## Ti2Ir2BiAs (Pm), As-site vacancy, 1b site (0.62, 0.5, 0.39), under growth conditions most favorable to the defect
r2SCAN with HSE06 band edges results
remark: further charges may be stable
E_f(q = +1, EF = E_VBM): 3.44 eV
E_f(q = 0, EF = E_VBM): 3.88 eV
E_f(q = -1, EF = E_VBM): 4.48 eV
E_f(q = -2, EF = E_VBM): 5.31 eV
E_f(q = -3, EF = E_VBM): 6.25 eV

## HfOS (P213), F-for-S substitution, growth conditions giving the lowest defect formation energy
r2SCAN with HSE06 band edges results
E_f(q = +1, EF = E_VBM): -1.77 eV
E_f(q = 0, EF = E_VBM): 2.18 eV

## ZnGa2GeN4 (I-42m), N-site vacancy, μi fixed by the host's decomposition phases
r2SCAN with HSE06 band edges results
E_f(q = +3, EF = E_VBM): -0.16 eV
E_f(q = +2, EF = E_VBM): 0.06 eV
E_f(q = +1, EF = E_VBM): 0.36 eV
E_f(q = 0, EF = E_VBM): 2.97 eV
E_f(q = -1, EF = E_VBM): 5.92 eV

## LaAgOTe (P4/nmm), Te on O's site, in the growth that favours it most
r2SCAN with HSE06 band edges results
remark: further charges may be stable
E_f(q = +1, EF = E_VBM): 3.82 eV
E_f(q = 0, EF = E_VBM): 4.01 eV
E_f(q = -1, EF = E_VBM): 6.08 eV
E_f(q = -2, EF = E_VBM): 8.01 eV